First-principles data

Tl2Cu2ZrSe4 (C2/m, no. 12), +0.5% biaxial strain in the (001) plane by HSE06 hybrid DFT → maximum first-shell bond length around selenium 2.722 Å